DFT results

## MgCd2O3 [Cmc21, #36], neutral Mg vacancy, magnesium chemical potential at its upper limit
DFT (r2SCAN) results
formation energy of the unrelaxed defect: 9.79 eV
ΔM_tot: 2 μ_B

## CuInCr4Se8 [F-43m], neutral In vacancy, In-rich
DFT (r2SCAN) results
formation energy of the unrelaxed defect: 2.82 eV

## monticellite (CaMgSiO4), neutral Mg vacancy, magnesium chemical potential at its upper limit
DFT (r2SCAN) results
formation energy of the unrelaxed defect: 10.34 eV
ΔM_tot: 2 μ_B

## CaZn2Si2 [I4/mmm, #139], neutral Ca vacancy, calcium chemical potential at its upper limit
DFT (r2SCAN) results
formation energy of the unrelaxed defect: 2.34 eV

## skippenite (Bi2TeSe2), neutral Bi vacancy, bismuth chemical potential at its upper limit
r2SCAN+rVV10 results
formation energy of the unrelaxed defect: 3.45 eV

## monoclinic Ag3VO4, neutral vanadium vacancy, vanadium chemical potential at its upper limit
DFT (r2SCAN) results
formation energy of the unrelaxed defect: 14.71 eV
ΔM_tot: 1 μ_B

## CdAl4Sb4S [R3m, #160], neutral Al vacancy, lattice site 3a (0 0 0.79), μ_Al at the Al-rich limit
r2SCAN+rVV10 results
formation energy of the unrelaxed defect: 3.55 eV

## La5Ni2Al3 [Cmcm, #63], neutral La vacancy, at (0.22, 0.76, 0.25), Wyckoff 8g, in the La-rich regime
DFT (r2SCAN) results
formation energy of the unrelaxed defect: 2.00 eV
ΔM_tot: 0.0 μ_B

## GeSbTe3 [R-3], neutral Te vacancy, Te-rich
r2SCAN+rVV10 results
formation energy of the unrelaxed defect: 1.80 eV
ΔM_tot: 0.0 μ_B

## Fe3Co4Al [P4/mmm], neutral Al vacancy, Al-rich
DFT (r2SCAN) results
remark: ends as Co on Al's site beside a vacancy of Co
formation energy of the unrelaxed defect: 3.66 eV
ΔM_tot: 1.8 μ_B

## Ba6Fe25S27 [P-4m2, #115], neutral Fe vacancy, lattice site 8l, (x, y, z) = (0.38, 0.38, 0.62), iron-rich environment
DFT (r2SCAN) results
formation energy of the unrelaxed defect: 0.03 eV
ΔM_tot: -2 μ_B

## Ba2NiCuP2 [P-6m2], neutral Ba vacancy, Ba-rich
DFT (r2SCAN) results
formation energy of the unrelaxed defect: 3.69 eV

## Y3Pt2Ga9 [Immm, #71], neutral Pt vacancy, platinum chemical potential at its upper limit
DFT (r2SCAN) results
formation energy of the unrelaxed defect: 2.57 eV
ΔM_tot: 0.0 μ_B

## epsilon-Cu3Sb, neutral Cu vacancy, lattice site 2a (0.25 0.25 0.22), μ_Cu at the Cu-rich limit
DFT (r2SCAN) results
formation energy of the unrelaxed defect: -0.13 eV
ΔM_tot: 0.0 μ_B

## Ni2Cu8Au [C2/m, #12], neutral Au vacancy, gold chemical potential at its upper limit
DFT (r2SCAN) results
formation energy of the unrelaxed defect: 1.49 eV
ΔM_tot: 0.0 μ_B

## Ga7AlAs8 [F-43m], neutral As vacancy, site 16e at 0.88 0.88 0.88, As-rich
DFT (r2SCAN) results
formation energy of the unrelaxed defect: 4.22 eV
ΔM_tot: 0.9 μ_B